First-principles data

Formula & Space group & Method & Result \\
\hline
Mg11V10O21 & Cm & DFT-r2SCAN & volume of the conventional unit cell 803.9 Å³; number of formula units Z 2 \\
LaGeAl & P63/mmc & vdW-DF-cx & volume of the conventional unit cell (Z = 2) 139.7 Å³ \\
NbMoH4 & P4/mmm & DFT-r2SCAN & volume of the conventional unit cell (6 atoms) 44.58 Å³ \\
CsBeP & P4/nmm & SCAN+rVV10 & volume of the conventional unit cell (Z = 2) 140.1 Å³ \\
CaZnPbAs2 & R3m & rev-vdW-DF2 & volume of the conventional unit cell (hexagonal axes, 15 atoms) 388.5 Å³ \\
Al4Ga2Sb5As & R3 & DFT (LDA) & volume of the conventional unit cell (hexagonal axes, Z = 3) 971.9 Å³; volume per atom 27.00 Å³ \\
Mg4TeS2Se & Pmm2 & DFT-r2SCAN & volume of the conventional unit cell 208.2 Å³; number of atoms in the cell 8 \\
H-lanthanum borate & - & DFT-r2SCAN & volume of the conventional unit cell 128.4 Å³; number of atoms in the cell 10 \\
Ag2ZnPbTe4 & I-42m & PET-MAD-S 1.6 (machine-learned potential) & volume of the conventional unit cell (Z = 2) 529.6 Å³ \\
ThMo2Ge2C & P4/mbm & r2SCAN+rVV10 & volume of the conventional unit cell 199.2 Å³; number of formula units Z 2 \\
CdGa2Se2S2 & C2 & DFT-r2SCAN & volume of the conventional unit cell 342.2 Å³; number of atoms in the cell 14 \\
WMoN4 & Imm2 & DFT-r2SCAN & volume of the conventional unit cell 113.8 Å³; number of formula units Z 2; volume per atom 9.480 Å³ \\
PtNiSi4 & R-3m & DFT (LDA) & volume of the conventional unit cell (hexagonal axes) 257.2 Å³; number of atoms in the cell 18 \\
CsRbMg2Br3I3 & P-6m2 & PET-OMat-S (machine-learned potential) & volume of the conventional unit cell 394.6 Å³; number of formula units Z 1 \\
Bi(TeO3)Cl & Pnma & r2SCAN+D4 & volume of the conventional unit cell 442.3 Å³; number of formula units Z 4 \\
hcp Rb & P63/mmc & DFT-r2SCAN & volume of the conventional unit cell (2 atoms) 191.0 Å³; volume per atom 95.50 Å³ \\